First-principles data

intermetallic La2Au4Zn3Al in P-4m2
functional: DFT (r2SCAN)
plasma frequency: 4.15 eV
rms Fermi velocity: 4.58 ×10⁵ m/s
resistivity times mean free path: 14.0 ×10⁻¹⁶ Ω m²
lowest plasma frequency: 3.20 eV
highest plasma frequency: 4.56 eV
resistivity times mean free path along best axis: 11.3 ×10⁻¹⁶ Ω m²

magnesium ruthenium silicide (MgRu2Si2) in I4/mmm
functional: DFT (r2SCAN)
plasma frequency: 3.03 eV
rms Fermi velocity: 5.51 ×10⁵ m/s
resistivity times mean free path: 31.3 ×10⁻¹⁶ Ω m²
lowest plasma frequency: 2.57 eV
highest plasma frequency: 3.24 eV
resistivity times mean free path along best axis: 26.2 ×10⁻¹⁶ Ω m²

intermetallic Ca3Rh4Sn4 in I-43m
functional: DFT (r2SCAN)
plasma frequency: 2.59 eV
rms Fermi velocity: 3.89 ×10⁵ m/s
resistivity times mean free path: 29.8 ×10⁻¹⁶ Ω m²

MoAl in P4/nmm
functional: DFT (r2SCAN)
plasma frequency: 4.64 eV
rms Fermi velocity: 5.40 ×10⁵ m/s
resistivity times mean free path: 13.0 ×10⁻¹⁶ Ω m²
lowest plasma frequency: 3.38 eV
highest plasma frequency: 5.16 eV
resistivity times mean free path along best axis: 10.8 ×10⁻¹⁶ Ω m²

intermetallic WPd4 in R-3m
functional: DFT (r2SCAN)
plasma frequency: 5.84 eV
rms Fermi velocity: 4.32 ×10⁵ m/s
resistivity times mean free path: 7.45 ×10⁻¹⁶ Ω m²
lowest plasma frequency: 3.59 eV
highest plasma frequency: 6.69 eV
resistivity times mean free path along best axis: 5.73 ×10⁻¹⁶ Ω m²

intermetallic SrAgGa in P63/mmc
functional: DFT (r2SCAN)
plasma frequency: 5.38 eV
rms Fermi velocity: 6.44 ×10⁵ m/s
resistivity times mean free path: 11.7 ×10⁻¹⁶ Ω m²
lowest plasma frequency: 5.01 eV
highest plasma frequency: 5.55 eV
resistivity times mean free path along best axis: 11.3 ×10⁻¹⁶ Ω m²

intermetallic Sc12Ni5Sn in Immm
functional: DFT (r2SCAN)
plasma frequency: 1.69 eV
rms Fermi velocity: 1.54 ×10⁵ m/s
resistivity times mean free path: 30.0 ×10⁻¹⁶ Ω m²
lowest plasma frequency: 1.43 eV
highest plasma frequency: 1.98 eV
resistivity times mean free path along best axis: 25.1 ×10⁻¹⁶ Ω m²

intermetallic MgCu4Al8 in I4/mmm
functional: DFT (r2SCAN)
plasma frequency: 5.08 eV
rms Fermi velocity: 7.80 ×10⁵ m/s
resistivity times mean free path: 16.3 ×10⁻¹⁶ Ω m²
lowest plasma frequency: 5.07 eV
highest plasma frequency: 5.10 eV
resistivity times mean free path along best axis: 16.3 ×10⁻¹⁶ Ω m²

intermetallic La4MgZn2Ga in R-3m
functional: DFT (r2SCAN)
plasma frequency: 2.88 eV
rms Fermi velocity: 2.79 ×10⁵ m/s
resistivity times mean free path: 18.2 ×10⁻¹⁶ Ω m²
lowest plasma frequency: 2.68 eV
highest plasma frequency: 2.98 eV
resistivity times mean free path along best axis: 17.2 ×10⁻¹⁶ Ω m²

TaCoRhCu in Pmmm
functional: DFT (r2SCAN)
plasma frequency: 3.15 eV
rms Fermi velocity: 5.53 ×10⁵ m/s
resistivity times mean free path: 29.9 ×10⁻¹⁶ Ω m²
lowest plasma frequency: 2.88 eV
highest plasma frequency: 3.31 eV
resistivity times mean free path along best axis: 27.4 ×10⁻¹⁶ Ω m²

full-Heusler Co2HfSi
functional: DFT (r2SCAN)
plasma frequency: 3.20 eV
rms Fermi velocity: 5.48 ×10⁵ m/s
resistivity times mean free path: 26.8 ×10⁻¹⁶ Ω m²
spin polarisation of current: 100 %

SrAg2Zn3 in P6/mmm
functional: DFT (r2SCAN)
plasma frequency: 6.51 eV
rms Fermi velocity: 8.70 ×10⁵ m/s
resistivity times mean free path: 11.2 ×10⁻¹⁶ Ω m²
lowest plasma frequency: 6.13 eV
highest plasma frequency: 7.20 eV
resistivity times mean free path along best axis: 9.86 ×10⁻¹⁶ Ω m²

intermetallic TaVCr4 in F-43m
functional: DFT (r2SCAN)
plasma frequency: 3.89 eV
rms Fermi velocity: 2.67 ×10⁵ m/s
resistivity times mean free path: 9.59 ×10⁻¹⁶ Ω m²

intermetallic TiTaRh2 in P4/mmm
functional: DFT (r2SCAN)
plasma frequency: 4.46 eV
rms Fermi velocity: 5.37 ×10⁵ m/s
resistivity times mean free path: 15.1 ×10⁻¹⁶ Ω m²
lowest plasma frequency: 2.89 eV
highest plasma frequency: 5.07 eV
resistivity times mean free path along best axis: 12.3 ×10⁻¹⁶ Ω m²

intermetallic Y2NiAl2 in Immm
functional: DFT (r2SCAN)
plasma frequency: 3.23 eV
rms Fermi velocity: 3.14 ×10⁵ m/s
resistivity times mean free path: 15.8 ×10⁻¹⁶ Ω m²
lowest plasma frequency: 2.30 eV
highest plasma frequency: 4.01 eV
resistivity times mean free path along best axis: 10.3 ×10⁻¹⁶ Ω m²

intermetallic TaRu2Au in P4/mmm
functional: DFT (r2SCAN)
plasma frequency: 5.27 eV
rms Fermi velocity: 5.67 ×10⁵ m/s
resistivity times mean free path: 10.7 ×10⁻¹⁶ Ω m²
lowest plasma frequency: 4.56 eV
highest plasma frequency: 5.59 eV
resistivity times mean free path along best axis: 9.50 ×10⁻¹⁶ Ω m²